Simulation summary

interface between Y0.8Ga0.2O1.5 and 1L MoS2 by r2SCAN meta-GGA (remark: a learned potential made the glass; this method failed its lab check) -> insulator density 5.003 g/cm³, insulator's optical permittivity 3.707
orthorhombic TaNb3AsBi3 (Pmm2) by r2SCAN meta-GGA -> volume 22 Å³/atom
YIn(PO4)2 (I-4m2) by r2SCAN meta-GGA -> energy above hull 28 meV/atom, cohesive energy 5.75 eV/atom, density 4.73 g/cm³
monoclinic RuSbS (P2_1/c), (100)-oriented surface, terminated by S over Ru, from the bulk band edges by HSE06 hybrid DFT -> surface electron affinity 3.8 eV